Compound & Symmetry & System & Method & Remark & Result \\
\hline
cubic ScPt3 (111)/α-CaF2 (111), lattice match 3 & - & - & r²SCAN+rVV10 with HSE06 band edges & this method failed a lab check: a barrier's change between two metals on one substrate & electron Schottky barrier 3.32 eV; hole Schottky barrier 6.17 eV \\
PdAuSn & F-43m & - & HSE06 & - & lowest zone-centre optic mode frequency (negative when imaginary) 102.9 cm⁻¹ \\
ZnWO3F2 & Cmcm & substitutional Li on the Zn site (Li_Zn) & r²SCAN with HSE06 band edges & further charges may be stable & (0/-) acceptor level above the valence band 1.37 eV; (0/-) acceptor level below the conduction band 3.67 eV \\
SrGa2Ge2O8 & P21/c & missing Ga atom (v_Ga), Wyckoff position 4e at (0.43, 0.08, 0.73) & r²SCAN with HSE06 band edges & further charges may be stable & (-/3-) transition level above the valence band 3.14 eV; (-/3-) transition level below the conduction band 2.01 eV \\
Fe2IrCl8 & Cm & - & r²SCAN+U+rVV10 & - & DOS effective mass m_d* of the conduction band 15 mₑ; effective conduction band density of states (300 K) 1.5e+21 cm⁻³; splitting between the lowest CB and the next like-spin CB 0.10 eV; hole effective mass 34 mₑ; density-of-states mass m_d* for holes 12 mₑ; effective density of states in the valence band at room temperature 9.9e+20 cm⁻³ \\
3C-Ag (100)/monoclinic bismuth disulfide (10-1) & - & - & r²SCAN+rVV10 with HSE06 band edges & this method failed a lab check: a barrier's change between two metals on one substrate & electron Schottky barrier 0.559 eV; hole Schottky barrier 0.867 eV \\
La2InN & Cmcm & (001) surface & r²SCAN & - & surface formation energy 0.77 J/m² \\
C26H24Cl2FeN8O10S2 & P-1 & - & r²SCAN+rVV10 & - & EFG tensor eigenvalue V_zz for Cl 1.25 ×10²¹ V/m²; η_Q(Cl) 0.24; abs(C_Q) for Cl 2.48 MHz; highest Cl NQR frequency 1.25 MHz \\